{"compound": "Cu3Ga5As2Se6", "space_group": "#111", "method": "a calculation of effective masses (r2SCAN on HSE06's structure, without spin-orbit coupling)", "hole mass in the lightest direction [mₑ]": 0.80, "hole mass in the heaviest direction [mₑ]": 0.82, "holes' distance to the next band at their edge [eV]": 0.00, "electrons' least distance to the next band, among the states near their edge [eV]": 1.31, "holes' least distance to the next band, among the states near their edge [eV]": 0.00, "distance from the electrons' edge to the other spin's [eV]": 0.00}
{"compound": "TlAlO2", "space_group": "#155", "method": "a calculation of effective masses (r2SCAN on HSE06's structure, without spin-orbit coupling)", "hole mass in the lightest direction [mₑ]": 1.08, "hole mass in the heaviest direction [mₑ]": 1.65, "holes' distance to the next band at their edge [eV]": 0.94, "electrons' least distance to the next band, among the states near their edge [eV]": 1.27, "holes' least distance to the next band, among the states near their edge [eV]": 0.78}
{"compound": "InAlTeO6", "space_group": "#149", "method": "a calculation of effective masses (r2SCAN on HSE06's structure, without spin-orbit coupling)", "hole mass in the lightest direction [mₑ]": 2.21, "hole mass in the heaviest direction [mₑ]": 17.33, "holes' distance to the next band at their edge [eV]": 0.54, "least vertical distance from the electrons' band to the next, near its edge, in r2SCAN [eV]": 4.37, "holes' least distance to the next band, among the states near their edge [eV]": 0.06}
{"compound": "Li5AgAs2", "space_group": "#166", "method": "a calculation of effective masses (r2SCAN on HSE06's structure, without spin-orbit coupling)", "hole mass in the lightest direction [mₑ]": 0.52, "hole mass in the heaviest direction [mₑ]": 1.02, "holes' distance to the next band at their edge [eV]": 0.00, "electrons' least distance to the next band, among the states near their edge [eV]": 2.05, "holes' least distance to the next band, among the states near their edge [eV]": 0.00, "mean mass of the heavier carrier in r2SCAN [mₑ]": 0.62}